Calculated properties

LiEuSb (space group No. 62); r2SCAN+rVV10; Fermi-level DOS projected onto Eu 5d orbitals (per eV per Eu atom) 0.13; Fermi-level DOS projected onto Eu 4f orbitals (per eV per Eu atom) 0.26; Fermi-level DOS projected onto Sb 5s orbitals (per eV per Sb atom) 0.001; Fermi-level DOS projected onto Sb 5p orbitals (per eV per Sb atom) 0.035
PrPtGa (space group No. 62); r2SCAN; Fermi-level DOS projected onto Pr 5d orbitals (per eV per Pr atom) 0.65; Fermi-level DOS projected onto Pt 5d orbitals (per eV per Pt atom) 0.20; Fermi-level DOS projected onto Ga 4s orbitals (per eV per Ga atom) 0.043; Fermi-level DOS projected onto Ga 4p orbitals (per eV per Ga atom) 0.57
half-Heusler MgPdSb (space group F-43m); r2SCAN; Fermi-level DOS projected onto Pd 4d orbitals (per eV per Pd atom) 0.26; Fermi-level DOS projected onto Sb 5s orbitals (per eV per Sb atom) 0.034; Fermi-level DOS projected onto Sb 5p orbitals (per eV per Sb atom) 0.74
Ti₄Ru₅Sn (space group No. 123); r2SCAN; Fermi-level DOS projected onto Ti 3d orbitals (per eV per Ti atom) 0.19; Fermi-level DOS projected onto Ru 4d orbitals (per eV per Ru atom) 0.085; Fermi-level DOS projected onto Sn 5s orbitals (per eV per Sn atom) 0.005; Fermi-level DOS projected onto Sn 5p orbitals (per eV per Sn atom) 0.034
CoNi7Cu4 (space group P-3m1); r2SCAN; Fermi-level DOS projected onto Co 3d orbitals (per eV per Co atom) 0.99; Fermi-level DOS projected onto Ni 3d orbitals (per eV per Ni atom) 1.25; Fermi-level DOS projected onto Cu 3d orbitals (per eV per Cu atom) 0.16
CaVNiP2 (space group I-4m2); r2SCAN; Fermi-level DOS projected onto Ca 3d orbitals (per eV per Ca atom) 0.12; Fermi-level DOS projected onto V 3d orbitals (per eV per V atom) 0.78; Fermi-level DOS projected onto Ni 3d orbitals (per eV per Ni atom) 0.29; Fermi-level DOS projected onto P 3p orbitals (per eV per P atom) 0.12
Pd₇PtAg₄ (space group No. 2); r2SCAN; Fermi-level DOS projected onto Pd 4d orbitals (per eV per Pd atom) 1.16; Fermi-level DOS projected onto Pt 5d orbitals (per eV per Pt atom) 1.87; Fermi-level DOS projected onto Ag 4d orbitals (per eV per Ag atom) 0.089
ScFe3Rh4 (space group P4/mmm); r2SCAN; Fermi-level DOS projected onto Sc 3d orbitals (per eV per Sc atom) 0.30; Fermi-level DOS projected onto Fe 3d orbitals (per eV per Fe atom) 1.13; Fermi-level DOS projected onto Rh 4d orbitals (per eV per Rh atom) 0.28
Ba₃Pt₄Ge₄ (space group No. 71); r2SCAN; Fermi-level DOS projected onto Ba 5d orbitals (per eV per Ba atom) 0.43; Fermi-level DOS projected onto Pt 5d orbitals (per eV per Pt atom) 0.31; Fermi-level DOS projected onto Ge 4s orbitals (per eV per Ge atom) 0.038; Fermi-level DOS projected onto Ge 4p orbitals (per eV per Ge atom) 0.59
Ca₂AuAl₃ (space group No. 194); r2SCAN; Fermi-level DOS projected onto Ca 3d orbitals (per eV per Ca atom) 0.31; Fermi-level DOS projected onto Au 5d orbitals (per eV per Au atom) 0.094; Fermi-level DOS projected onto Al 3p orbitals (per eV per Al atom) 0.21
Tm6Ni2Sn (space group Immm); r2SCAN; Fermi-level DOS projected onto Tm 5d orbitals (per eV per Tm atom) 0.78; Fermi-level DOS projected onto Ni 3d orbitals (per eV per Ni atom) 0.30; Fermi-level DOS projected onto Sn 5s orbitals (per eV per Sn atom) 0.030; Fermi-level DOS projected onto Sn 5p orbitals (per eV per Sn atom) 0.19
MnIr₃ (space group No. 25); r2SCAN; Fermi-level DOS projected onto Mn 3d orbitals (per eV per Mn atom) 0.38; Fermi-level DOS projected onto Ir 5d orbitals (per eV per Ir atom) 0.72
La3IrSb (space group Pnma); r2SCAN+rVV10; Fermi-level DOS projected onto La 5d orbitals (per eV per La atom) 0.97; Fermi-level DOS projected onto La 4f orbitals (per eV per La atom) 0.098; Fermi-level DOS projected onto Ir 5d orbitals (per eV per Ir atom) 0.14; Fermi-level DOS projected onto Sb 5s orbitals (per eV per Sb atom) 0.012; Fermi-level DOS projected onto Sb 5p orbitals (per eV per Sb atom) 0.14
Nb2AlB6 (space group P6/mmm); r2SCAN; Fermi-level DOS projected onto Nb 4d orbitals (per eV per Nb atom) 0.67; Fermi-level DOS projected onto Al 3p orbitals (per eV per Al atom) 0.020; Fermi-level DOS projected onto B 2p orbitals (per eV per B atom) 0.10
Ta₃PtN (space group No. 11); r2SCAN; Fermi-level DOS projected onto Ta 5d orbitals (per eV per Ta atom) 0.70; Fermi-level DOS projected onto Pt 5d orbitals (per eV per Pt atom) 0.25; Fermi-level DOS projected onto N 2p orbitals (per eV per N atom) 0.093
Zr₃NbRu₄ (space group No. 47); r2SCAN; Fermi-level DOS projected onto Zr 4d orbitals (per eV per Zr atom) 0.27; Fermi-level DOS projected onto Nb 4d orbitals (per eV per Nb atom) 0.79; Fermi-level DOS projected onto Ru 4d orbitals (per eV per Ru atom) 0.53
Sc₃Nb₂WC₆ (space group No. 12); r2SCAN; Fermi-level DOS projected onto Sc 3d orbitals (per eV per Sc atom) 0.14; Fermi-level DOS projected onto Nb 4d orbitals (per eV per Nb atom) 0.28; Fermi-level DOS projected onto W 5d orbitals (per eV per W atom) 0.37; Fermi-level DOS projected onto C 2p orbitals (per eV per C atom) 0.16
Ca₂RhIn₃ (space group No. 194); r2SCAN; Fermi-level DOS projected onto Ca 3d orbitals (per eV per Ca atom) 0.33; Fermi-level DOS projected onto Rh 4d orbitals (per eV per Rh atom) 0.50; Fermi-level DOS projected onto In 5s orbitals (per eV per In atom) 0.036; Fermi-level DOS projected onto In 5p orbitals (per eV per In atom) 0.48
TiCuSi (space group No. 62); r2SCAN; Fermi-level DOS projected onto Ti 3d orbitals (per eV per Ti atom) 1.28; Fermi-level DOS projected onto Cu 3d orbitals (per eV per Cu atom) 0.13; Fermi-level DOS projected onto Si 3p orbitals (per eV per Si atom) 0.11
Sr6CaY2Cu6Ga3O21 (space group Cc); r2SCAN; Fermi-level DOS projected onto Sr 4d orbitals (per eV per Sr atom) 0.002; Fermi-level DOS projected onto Ca 3d orbitals (per eV per Ca atom) 0.003; Fermi-level DOS projected onto Y 4d orbitals (per eV per Y atom) 0.006; Fermi-level DOS projected onto Cu 3d orbitals (per eV per Cu atom) 0.25; Fermi-level DOS projected onto Ga 4s orbitals (per eV per Ga atom) 0.00; Fermi-level DOS projected onto Ga 4p orbitals (per eV per Ga atom) 0.001
YbZn₂(PO₄)₂ (space group No. 2); r2SCAN; Fermi-level DOS projected onto Yb 5d orbitals (per eV per Yb atom) 0.015; Fermi-level DOS projected onto Yb 4f orbitals (per eV per Yb atom) 3.71; Fermi-level DOS projected onto Zn 3d orbitals (per eV per Zn atom) 0.00; Fermi-level DOS projected onto P 3p orbitals (per eV per P atom) 0.003; Fermi-level DOS projected onto O 2p orbitals (per eV per O atom) 0.006
VCrRh (space group No. 129); r2SCAN; Fermi-level DOS projected onto V 3d orbitals (per eV per V atom) 0.75; Fermi-level DOS projected onto Cr 3d orbitals (per eV per Cr atom) 0.21; Fermi-level DOS projected onto Rh 4d orbitals (per eV per Rh atom) 0.66
La₄Sb₂PS (space group No. 10); r2SCAN+rVV10; Fermi-level DOS projected onto La 5d orbitals (per eV per La atom) 0.43; Fermi-level DOS projected onto La 4f orbitals (per eV per La atom) 0.066; Fermi-level DOS projected onto Sb 5s orbitals (per eV per Sb atom) 0.001; Fermi-level DOS projected onto Sb 5p orbitals (per eV per Sb atom) 0.094; Fermi-level DOS projected onto P 3p orbitals (per eV per P atom) 0.066; Fermi-level DOS projected onto S 3p orbitals (per eV per S atom) 0.038
Mg₃PdZn₂ (space group No. 65); r2SCAN; Fermi-level DOS projected onto Pd 4d orbitals (per eV per Pd atom) 0.13; Fermi-level DOS projected onto Zn 3d orbitals (per eV per Zn atom) 0.004